First-principles data

Calculations on Sc6MnSb2 (space group P-62m) with r²SCAN yield a CIE L* of 71, an a* value of 2, a colour coordinate b* of 8 and a CIELAB chroma C* of 9.
With r²SCAN, we obtain for La15Mg4Al (space group P4/mmm) a CIE L* of 88, an a* value of -3, a colour coordinate b* of 2 and a CIELAB chroma C* of 3.
Calculations on Sm-123 (space group Pmmm) with r²SCAN yield a CIE L* of 51, an a* value of 4, a colour coordinate b* of -1 and a CIELAB chroma C* of 5.
With r²SCAN, we obtain for CoRhPt (space group I4mm) a CIE L* of 88, an a* value of 1, a colour coordinate b* of 3 and a CIELAB chroma C* of 3.
Calculations on Ca2Pd3Al4Si (space group P-4m2) with r²SCAN yield a CIE L* of 83, an a* value of -1, a colour coordinate b* of 5 and a CIELAB chroma C* of 5.
Calculations on trirutile LiV2F6 with r2SCAN+U yield a CIE L* of 20, an a* value of -1, a colour coordinate b* of -5 and a CIELAB chroma C* of 5.
Calculations on Zr6CoRh (space group I4/mmm) with r²SCAN yield a CIE L* of 81, an a* value of 1, a colour coordinate b* of 5 and a CIELAB chroma C* of 5.
With r²SCAN, we obtain for Ta5W3 (space group Cmmm) a CIE L* of 74, an a* value of 2, a colour coordinate b* of -1 and a CIELAB chroma C* of 2.
Calculations on SrCa3Ag4 (space group P4/mmm) with r²SCAN yield a CIE L* of 81, an a* value of -3, a colour coordinate b* of 8 and a CIELAB chroma C* of 8.
Calculations on IrGe2 (space group Pnnm) with r²SCAN yield a CIE L* of 70, an a* value of -1, a colour coordinate b* of -1 and a CIELAB chroma C* of 1.
Calculations on Sr2Ni4Sb3As (space group P-4m2) with r²SCAN yield a CIE L* of 69, an a* value of 8, a colour coordinate b* of 11 and a CIELAB chroma C* of 14.
With r²SCAN, we obtain for MgZrCoRh (space group F-43m) a CIE L* of 77, an a* value of 2, a colour coordinate b* of 7 and a CIELAB chroma C* of 7.
With r²SCAN, we obtain for ScTi3Co4 (space group P4/mmm) a CIE L* of 76, an a* value of 1, a colour coordinate b* of -5 and a CIELAB chroma C* of 5.
Calculations on NaCl-type tin monoarsenide with r²SCAN yield a CIE L* of 90, an a* value of 0.00, a colour coordinate b* of 0.00 and a CIELAB chroma C* of 0.00.
Calculations on Dy3SnC (space group Pm-3m) with r²SCAN yield a CIE L* of 74, an a* value of 1, a colour coordinate b* of 9 and a CIELAB chroma C* of 9.
Calculations on Sc2CoNi (space group P4/mmm) with r²SCAN yield a CIE L* of 71, an a* value of 0.00, a colour coordinate b* of -2 and a CIELAB chroma C* of 2.
With r²SCAN, we obtain for Nb2WMo6 (space group C2/m) a CIE L* of 82, an a* value of 1, a colour coordinate b* of -1 and a CIELAB chroma C* of 1.
With r²SCAN, we obtain for Nd5Si3C (space group P63/mcm) a CIE L* of 73, an a* value of -2, a colour coordinate b* of 4 and a CIELAB chroma C* of 4.
With r²SCAN, we obtain for NdPdGe2 (space group Cmcm) a CIE L* of 77, an a* value of 0.00, a colour coordinate b* of 2 and a CIELAB chroma C* of 2.
Calculations on HfPd6Au5 (space group Cmmm) with r²SCAN yield a CIE L* of 80, an a* value of 2, a colour coordinate b* of -1 and a CIELAB chroma C* of 2.
With r²SCAN, we obtain for HfZn2Ge (space group P4/mmm) a CIE L* of 79, an a* value of 0.00, a colour coordinate b* of -5 and a CIELAB chroma C* of 5.
Calculations on Ca3Mg7Pd4 (space group C2/m) with r²SCAN yield a CIE L* of 91, an a* value of -2, a colour coordinate b* of 9 and a CIELAB chroma C* of 9.
Calculations on Ca3Pd4Sn4 (space group I-43m) with r²SCAN yield a CIE L* of 76, an a* value of 6, a colour coordinate b* of 1 and a CIELAB chroma C* of 6.
Calculations on Ti2AlN (space group R3m) with r²SCAN yield a CIE L* of 75, an a* value of -1, a colour coordinate b* of -1 and a CIELAB chroma C* of 2.
Calculations on RhPdCuSn (space group F-43m) with r²SCAN yield a CIE L* of 76, an a* value of 2, a colour coordinate b* of 9 and a CIELAB chroma C* of 9.
Calculations on Mg2Pd2Sn (space group Immm) with r²SCAN yield a CIE L* of 77, an a* value of 3, a colour coordinate b* of 1 and a CIELAB chroma C* of 3.
Calculations on MgNiGe (space group Pnma) with r²SCAN yield a CIE L* of 77, an a* value of 3, a colour coordinate b* of 10 and a CIELAB chroma C* of 11.
With r²SCAN, we obtain for Ti2MoCo (space group P4/mmm) a CIE L* of 81, an a* value of -2, a colour coordinate b* of 0.00 and a CIELAB chroma C* of 2.
Calculations on ThZn3Ga (space group I4mm) with r²SCAN yield a CIE L* of 80, an a* value of 3, a colour coordinate b* of -3 and a CIELAB chroma C* of 5.
Calculations on Cu2Au2Bi (space group P4/mbm) with r²SCAN yield a CIE L* of 85, an a* value of 0.00, a colour coordinate b* of 2 and a CIELAB chroma C* of 2.
Calculations on Gd2Ir2Be (space group Immm) with r²SCAN yield a CIE L* of 74, an a* value of -2, a colour coordinate b* of 0.00 and a CIELAB chroma C* of 2.
Calculations on half-Heusler TiFeSb with r²SCAN yield a CIE L* of 70, an a* value of 1, a colour coordinate b* of -6 and a CIELAB chroma C* of 6.